Simulation summary

Within revPBE, Na2ZnGe (sodium zinc germanide) (space group Cmcm) is found to have a conventional cell volume of 392.4 Å³ and a number of formula units Z of 4.
MnFe5CoGe (manganese iron cobalt germanide) (space group Pm) was studied in DFT-PBEsol, where its unit cell volume equals 178.3 Å³ and its number of formula units Z equals 2.
Within r2SCAN+D4, LiBiCuSbS4 (space group Pmn21) is found to have a cell volume (16 atoms) of 346.4 Å³.
InNbO4 (space group Pnc2) was studied in DFT-r2SCAN, where its conventional cell volume equals 145.9 Å³ and its number of formula units Z equals 2.
Within r2SCAN+rVV10, Cs3Co4Se4Cl2 (space group I4/mmm) is found to have a unit cell volume (26 atoms) of 649.5 Å³.
Within DFT-PBEsol, LiNaZnS2 (lithium sodium zinc sulfide) (space group C2/c) is found to have a cell volume (20 atoms) of 431.0 Å³.
Within DFT-PBE, YSc2AlN4 (yttrium scandium aluminum nitride) (space group R3m) is found to have a cell volume (hexagonal axes) of 277.2 Å³, a number of atoms in the cell of 24 and a volume per atom of 11.55 Å³.
CuPt (space group P4/mmm) was studied in DFT-PBE, where its unit cell volume (2 atoms) equals 27.66 Å³.
Within DFT-PBEsol, TiTaO4 (space group P21212) is found to have a volume of the conventional unit cell (Z = 2) of 132.2 Å³ and a volume per atom of 11.01 Å³.
Within r2SCAN+U, Ca8Ti7H4O20 (space group P1) is found to have a cell volume V (39 atoms) of 452.8 Å³.
Within r2SCAN+D3(BJ), SbS2 (space group C2/m) is found to have a conventional cell volume of 570.3 Å³ and a number of atoms in the cell of 24.
Within r2SCAN+rVV10, ordered In0.5Al0.5Se (space group I4/mcm) is found to have a conventional cell volume (16 atoms) of 405.4 Å³ and a volume per atom of 25.34 Å³.